MgBeTe2 in Pna21 | r²SCAN | net magnetization: 0.0 μB per atom
Pb3Zr2TiO9 in Cm, holes | HSE06 + SOC | (S²σ/τ)_max at room temperature subject to abs(S) ≥ 100 μV/K: 5.3 ×10¹⁰ W/(m K² s)